Computed values

1. Co3Ga2Ge (space group Cmmm), (010) face, outermost layer Ga, subsurface Co: DFT (r2SCAN) surface energy γ 1.42 J/m²
2. K6CoSe4 (space group P63mc), (10-10) surface, ending in K over 2 K: r2SCAN+rVV10 surface energy γ 0.34 J/m²
3. ordered Sn0.5Ge0.5Se0.125S0.875 (space group P21), (001) face: r2SCAN+rVV10 surface energy γ 0.27 J/m²
4. Ti3Mo2Tc2 (space group Cmcm), (010) face: DFT (r2SCAN) surface energy γ 2.63 J/m²